Simulation summary

crystal; symmetry; theory; result
Cs6Cr2O7; P21/c, monoclinic; r2SCAN+U; electron effective mass 31.00 electron masses
BiFe2InO6; R3, rhombohedral; r2SCAN+U; "energy above hull 52 meV/atom; density 7.43 g/cm³; formation energy with spin-orbit coupling -1.577 eV/atom"